DFT (r2SCAN) gives Ba9Ni4O27Sn5 (R-3m) a net magnetic moment μ of 0.00 μ_B/atom. DFT-PBEsol predicts that Mg4IrPdGe2 (P-6m2) has a minimum optical phonon frequency ω_min at the Γ point (imaginary modes negative) of 76.23 cm^-1, a ρab (phonon-limited, 300 K) of 7.176 micro-ohm cm, a λep of 0.192 and a 300 K electron mean free path of 19.81 nm. DFT-PBEsol predicts that B2 CuSc (remark: doubtful: differences from other cells or methods may come from unequal k-meshes, smearings or other settings) has a direction-averaged CLTE at room temperature of 13.29 10⁻⁶/K and a mean Gruneisen parameter ⟨γ⟩ (300 K) of 1.607. DFT (r2SCAN) gives La6Rh2Sn (C2/m) a N_5d(EF) of La in states/(eV·La atom) of 0.86, a N_4f(EF) of La in states/(eV·La atom) of 0.11, a N_4d(EF) of Rh in states/(eV·Rh atom) of 0.21, a N_5s(EF) of Sn in states/(eV·Sn atom) of 0.018 and a N_5p(EF) of Sn in states/(eV·Sn atom) of 0.29. PBEsol+DMFT at 600 K predicts that CrN3Th2 (Immm) (double counting: following, bands: pbesol, kelvin: 600) has a magnetic-ion share of the DMFT DOS at the gap edge where that share is smaller (0 if gapless or if a wide band sets the gap) of 0.00 %. DFT (r2SCAN) predicts that AtH2La (Pmmn) has a calculated Eg of 2.50 eV. DFT (r2SCAN) gives Mg2PtRh (Fm-3m) a DOS at EF with SOC of 0.33 per eV per atom and a SOC-corrected cohesive energy of 4.17 eV atom⁻¹. DFT (r2SCAN) gives K2EuO3 (C2/c) a ΔE_hull of 49 meV per atom, a cohesion energy of 4.12 eV atom⁻¹ and a calculated density of 4.47 g/cm^3.